Simulation summary

At the r2SCAN+rVV10 level, the cesium thallium tin chloride CsTlSnCl6 (F-43m, No. 216) shows a magnetic moment of 0.00 μB/formula unit.

According to r2SCAN, the terbium thorium selenide Tb6ThSe8 (C2/m, No. 12) (remark: 4f moments left out) has a net moment per formula unit of 0.00 μB.

According to HSE06, the manganese platinum oxide MnPtO4 (I4_1md, No. 109) (remark: not the ground state) has a magnetic moment of 3.0 μB per formula unit.

At the optB88-vdW level, Cl2CoO2Pb2 (I4/mmm, No. 139) (remark: another spin order may be lower) shows a net moment of 2.36 μB per formula unit.

According to BEEF-vdW, the lithium silver manganese sulfide LiAgMnS2 (I2_12_12_1, No. 24) has a magnetic moment of 0.00 μB/formula unit.

According to r2SCAN, the potassium lithium mercury fluoride K3Li2HgF8 (P-3m1, No. 164) has a net magnetic moment of 1.00 μB/formula unit.

According to HSE06, RuNi8 intermetallic (I4/mmm, No. 139) has a magnetic moment per formula unit of 8.83 μB.

At the PBEsol level, Ba12Ir8KO48Sr3Ta8 (F-43m, No. 216) shows a magnetic moment of 0.00 μB per formula unit.

At the r2SCAN+rVV10 level, the lead indium selenide PbIn2Se4 (Pnma, No. 62) shows a net magnetic moment of 0.00 μB/formula unit.

At the r2SCAN level, TaNb5Fe2 intermetallic (I4/mmm, No. 139) (remark: another spin order may be lower) shows a net magnetic moment of 1.59 μB/formula unit.

According to PBE+U, the europium molybdenum boride EuMoB3 (P2_1/m, No. 11) (remark: another spin order may be lower) has a total spin moment of 7.17 μB per formula unit.

According to r2SCAN+U, the barium yttrium nickel oxide BaYNiO4 (I4mm, No. 107) has a net moment per formula unit of 1.00 μB.

At the r2SCAN+rVV10 level, 4H-SnSe2 (P63mc) shows a net moment of 0.00 μB per formula unit.

According to r2SCAN, the lanthanum lead hydride La2PbH2 (I4/mmm, No. 139) has a magnetic moment of 0.00 μB/formula unit.

According to r2SCAN, the nickel hafnium nitride NiHf2N2 (I4/mmm, No. 139) has a net moment of 0.00 μB per formula unit.

At the TASK level, the vanadium molybdenum oxide VMo2O8 (P-3m1, No. 164) (remark: another spin order may be lower) shows a total spin moment per formula unit of 1.00 μB.